{"compound": "Sr3MgIrO6", "space_group": "R-3c", "method": "DFT (r2SCAN)", "remark": "the magnetic order is undecided", "magnetic moment per formula unit [μB]": 1.00}
{"compound": "RhTl2Rb2O6", "space_group": "C2/m, #12", "method": "DFT (r2SCAN)", "net magnetic moment [μB/formula unit]": 1.00}
{"compound": "L12 AlZr3", "method": "HSE06+D3", "magnetic moment [μB per formula unit]": 0.00}
{"compound": "Ni3Li2S4", "space_group": "Fmmm, #69", "method": "DFT-PBE", "magnetic moment [μB/formula unit]": 0.00}